First-principles data

| compound | space group | theory | remark | mixing energy relative to TaV₂ and TaNb₂ in the Fd3̄m structure [meV per atom] |
|---|---|---|---|---|
| rhombohedral Ta₂NbV₃ | R3̄m | TPSS | doubtful: it includes the strain energy of another functional's geometry | 21.36 |